Computed values

Crystal; Symmetry; Case; Functional; Gd isomer shift relative to the SmPd3 source [mm/s]; Nuclear quadrupole coupling constant of gadolinium [mm/s]; Electric field gradient V_zz at Gd [×10²¹ V/m²]; Asymmetry parameter of the electric field gradient at Gd
cesium gadolinium mercury telluride (CsGdHgTe3); Cmcm; Gd-155 Mossbauer data; r2SCAN+rVV10; 0.57; 3.12; 7.09; 0.27
radium gadolinium copper selenide (RaGdCuSe3); Cmcm; Gd-155 Mossbauer data; r2SCAN+rVV10; 0.55; 1.38; 3.14; 0.70
Gd(OH)2I; P21/m; Gd-155 Mossbauer data; r2SCAN+rVV10; 0.57; 7.28; 16.5; 0.30
rubidium gadolinium bromide (Rb3GdBr6); C2; Gd-155 Mossbauer data; r2SCAN+rVV10; 0.53; -0.67; -1.52; 0.25